crystal & symmetry & method & static permittivity \\
\hline
triclinic barium aluminum gallium oxide Ba$_2$Al$_3$GaO$_8$ & P1, #1 & GGA-PBEsol & 12.3 \\
monoclinic C$_2$H$_3$CuN$_4$ & P2$_1$/c, #14 & r2SCAN and r2SCAN+rVV10 & 4.4 \\
Rb2PdF3Br & Amm2 & r²SCAN & 5.7 \\
monoclinic ordered RuAs$_{1.5}$P$_{0.5}$ & Pm, #6 & r²SCAN & 31.1 \\